First-principles data

compound & symmetry & case & method & remark & result \\
\hline
VBiSr$_{2}$O$_{6}$ & Cmc2$_{1}$, orthorhombic & - & r2SCAN+U & - & average volume per atom 16.5 Å³/atom \\
ZrTi$_{2}$WC$_{4}$ & R3m, rhombohedral & - & MACE-MPA-0 (machine-learned potential) & - & VRH shear modulus G 178.2 GPa; polycrystalline Young's modulus (Hill) 442.3 GPa; elastic modulus C$_{11}$ 502.4 GPa; elastic modulus C$_{12}$ 153.2 GPa; elastic modulus C$_{13}$ 192.4 GPa; elastic modulus C$_{33}$ 485.3 GPa \\
CeH2CP2O6 & C2/m & at 300 K & r2SCAN+U & - & 50% thermal conductivity accumulation frequency at 100 nm grain size 61 cm-1; 90% thermal conductivity accumulation frequency at 100 nm grain size 188 cm-1 \\
Ba$_{3}$GeTe$_{4}$ & Pmn2$_{1}$, orthorhombic & - & r2SCAN+rVV10 shifted to the HSE06 gap & - & refractive index along the a axis at 589 nm 3.04; n (E ∥ b, λ = 589 nm) 2.81; c-axis refractive index at 589 nm 2.81 \\
AuPd$_{9}$Zr$_{2}$ & P4/mmm, tetragonal & - & r²SCAN & - & ⟨q$_{Bader}$⟩(Zr) 1.82 e; ⟨q$_{Bader}$⟩(Pd) -0.38 e; ⟨q$_{Bader}$⟩(Au) -0.23 e \\
Sr$_{2}$NF & Fd$\bar{3}$m, cubic & N antisite on the F site & r2SCAN with HSE06 band edges & further charges may be stable & emission FWHM at 300 K for electron capture in charge state -1 0.43 eV \\
LiSc2O3 & Cmmm & - & r2SCAN with the coupling to phonons & - & electronic heat capacity coefficient calculated with r2SCAN, after any correction for spin-orbit interaction 4.52 mJ/(mol K²) \\
amorphous In55Si25Al13Zn7 oxide & - & - & r2SCAN+rVV10 & a learned potential made the glass & harmonic specific heat at 100 K 0.190 J/g·K; harmonic specific heat at 150 K 0.279 J/g·K; harmonic specific heat at 200 K 0.349 J/g·K; harmonic specific heat at 250 K 0.404 J/g·K; harmonic specific heat at 300 K 0.446 J/g·K; harmonic specific heat at 400 K 0.504 J/g·K \\
brannerite-type V$_{2}$ZnO$_{6}$ & C2/m, monoclinic & Al substitutional on Zn & r2SCAN with HSE06 band edges & further charges may be stable & number of singly occupied orbitals in the +1 charge state 0.00; number of singly occupied orbitals in the 0 charge state 1 \\
TiSn$_{2}$Te$_{6}$ & R$\bar{3}$, rhombohedral & - & rVV10 & doubtful: it relaxed to a cell whose proportions differ from the given one's by over 8% & elastic modulus C$_{33}$ 47.07 GPa; elastic modulus C$_{44}$ 4.73 GPa; Voigt-Reuss-Hill Poisson ratio ν$_{VRH}$ 0.401 \\
amorphous O-Ta (28.6 at.% Ta, balance O) & - & Cl substitutional on O & HSE06 & this method failed its lab check; a learned potential made the glass; the carrier often lies away from the defect & σ[ε(0/-1)] over sites, level referenced to the VBM 0.38 eV; σ[ε(+1/-1)] over sites, level referenced to the VBM 0.22 eV \\
Al$_{0.5}$Ga$_{0.5}$N–Al$_{0.0625}$Ga$_{0.9375}$N heterointerface, (0001) orientation, at the in-plane lattice constant of GaN & - & - & HSE06 with spin–orbit coupling & - & conduction band offset E$_{c}$(second layer) − E$_{c}$(first layer) -0.493 eV; calculated energy gap of the first layer 4.121 eV; calculated energy gap of the second layer 3.346 eV \\